With r²SCAN + spin-orbit coupling, we obtain for hole transport in CaYAgSe3 (#11) (remark: The undoped crystal's own electrons and holes change the coefficient by 10 μV/K or more up to 10¹⁸ per cm³ at 900 K, and the second set's often at heavier doping and lower temperature too. Those values hang on the gap, and on giving electrons and holes the same relaxation time. r2SCAN usually makes a gap too narrow. HSE06 gives these bands a gap of 1.52 eV) a highest power factor over relaxation time (300 K) of 8.0 ×10¹⁰ W/(m K² s), a highest power factor over relaxation time (600 K) of 15 ×10¹⁰ W/(m K² s) and a highest power factor over relaxation time (900 K) of 20 ×10¹⁰ W/(m K² s).

Calculations on hole transport in BaSnSi2O6 (#63) with HSE06 + spin-orbit coupling (remark: The holes are so heavy that they may hop rather than move in bands, which the calculation assumes) yield a highest power factor over relaxation time (300 K) of 11 ×10¹⁰ W/(m K² s), a highest power factor over relaxation time (600 K) of 20 ×10¹⁰ W/(m K² s) and a highest power factor over relaxation time (900 K) of 25 ×10¹⁰ W/(m K² s).

Calculations on n-type conduction in berlinite-type GaPO4 with r²SCAN + spin-orbit coupling yield a highest power factor over relaxation time (300 K) of 2.9 ×10¹⁰ W/(m K² s), a highest power factor over relaxation time (600 K) of 8.2 ×10¹⁰ W/(m K² s) and a highest power factor over relaxation time (900 K) of 14 ×10¹⁰ W/(m K² s).

With r²SCAN + spin-orbit coupling, we obtain for electrons in ScF3 (R-3c) a highest power factor over relaxation time (300 K) of 41 ×10¹⁰ W/(m K² s), a highest power factor over relaxation time (600 K) of 72 ×10¹⁰ W/(m K² s) and a highest power factor over relaxation time (900 K) of 87 ×10¹⁰ W/(m K² s).

Calculations on holes in PbZrO3 (Cm) with HSE06 + spin-orbit coupling yield a highest power factor over relaxation time (with a coefficient of at least 100 microvolt per K, 300 K) of 8.0 ×10¹⁰ W/(m K² s).

Calculations on electrons in TmBi (Fm-3m) with r²SCAN + spin-orbit coupling (remark: The undoped crystal's own electrons and holes change the coefficient by 10 μV/K or more up to 10²¹ per cm³ at 300 K, up to 10²¹ at 600 K and up to 10²¹ at 900 K, and the second set's often at heavier doping and lower temperature too. Those values hang on the overlap, and on giving electrons and holes the same relaxation time. r2SCAN can close a real gap. In the DFT code and without spin-orbit coupling, HSE06 gives these bands no gap) yield a highest power factor over relaxation time (300 K) of 1.2 ×10¹⁰ W/(m K² s), a highest power factor over relaxation time (600 K) of 4.7 ×10¹⁰ W/(m K² s) and a highest power factor over relaxation time (900 K) of 10 ×10¹⁰ W/(m K² s).

Calculations on electrons in LiSrAs (Pnma) with HSE06 + spin-orbit coupling yield a highest power factor over relaxation time (with a coefficient of at least 100 microvolt per K, 300 K) of 8.9 ×10¹⁰ W/(m K² s).

Calculations on n-type conduction in BiInSe3 (#160) with r²SCAN + spin-orbit coupling (remark: The undoped crystal's own electrons and holes change the coefficient by 10 μV/K or more up to 10¹⁸ per cm³ at 600 K and up to 10¹⁹ at 900 K, and the second set's often at heavier doping and lower temperature too. Those values hang on the gap, and on giving electrons and holes the same relaxation time. r2SCAN usually makes a gap too narrow. HSE06 gives these bands a gap of 0.64 eV) yield a highest power factor over relaxation time (300 K) of 6.8 ×10¹⁰ W/(m K² s), a highest power factor over relaxation time (600 K) of 25 ×10¹⁰ W/(m K² s) and a highest power factor over relaxation time (900 K) of 46 ×10¹⁰ W/(m K² s).

With r²SCAN + spin-orbit coupling, we obtain for n-type conduction in CsBi2Br7 (#2) a highest power factor over relaxation time (300 K) of 7.4 ×10¹⁰ W/(m K² s), a highest power factor over relaxation time (600 K) of 6.7 ×10¹⁰ W/(m K² s) and a highest power factor over relaxation time (900 K) of 6.0 ×10¹⁰ W/(m K² s).

With r²SCAN + spin-orbit coupling, we obtain for n-type conduction in K2ZrGe2O7 (#15) a highest power factor over relaxation time (with a coefficient of at least 100 microvolt per K, 300 K) of 2.9 ×10¹⁰ W/(m K² s) and a highest power factor over relaxation time (with a coefficient of at least 100 microvolt per K, 600 K) of 8.9 ×10¹⁰ W/(m K² s).

With r²SCAN + spin-orbit coupling, we obtain for holes in Ca4MgAl2Si3O14 (P1) (remark: The holes are so heavy that they may hop rather than move in bands, which the calculation assumes) a highest power factor over relaxation time (300 K) of 7.8 ×10¹⁰ W/(m K² s), a highest power factor over relaxation time (600 K) of 8.7 ×10¹⁰ W/(m K² s) and a highest power factor over relaxation time (900 K) of 8.9 ×10¹⁰ W/(m K² s).

Calculations on electrons in WMoSe4 (P-6m2) with HSE06 + spin-orbit coupling yield a highest power factor over relaxation time (with a coefficient of at least 100 microvolt per K, 300 K) of 16 ×10¹⁰ W/(m K² s).

Calculations on n-type conduction in ordered Hg0.5Cd0.5O (#12) with HSE06 + spin-orbit coupling yield a highest power factor over relaxation time (300 K) of 2.8 ×10¹⁰ W/(m K² s), a highest power factor over relaxation time (600 K) of 7.7 ×10¹⁰ W/(m K² s) and a highest power factor over relaxation time (900 K) of 14 ×10¹⁰ W/(m K² s).

Calculations on n-type conduction in chalcopyrite CuBSe2 with HSE06 + spin-orbit coupling yield a highest power factor over relaxation time (with a coefficient of at least 100 microvolt per K, 300 K) of 2.8 ×10¹⁰ W/(m K² s) and a highest power factor over relaxation time (with a coefficient of at least 100 microvolt per K, 600 K) of 31 ×10¹⁰ W/(m K² s).

Calculations on n-type conduction in Ag2SnTeS2 (#44) with HSE06 + spin-orbit coupling yield a highest power factor over relaxation time (with a coefficient of at least 100 microvolt per K, 300 K) of 1.4 ×10¹⁰ W/(m K² s) and a highest power factor over relaxation time (with a coefficient of at least 100 microvolt per K, 600 K) of 4.5 ×10¹⁰ W/(m K² s).

With HSE06 + spin-orbit coupling, we obtain for n-type conduction in Sr3Te4O11 (#2) a highest power factor over relaxation time (300 K) of 7.3 ×10¹⁰ W/(m K² s), a highest power factor over relaxation time (600 K) of 8.4 ×10¹⁰ W/(m K² s) and a highest power factor over relaxation time (900 K) of 8.1 ×10¹⁰ W/(m K² s).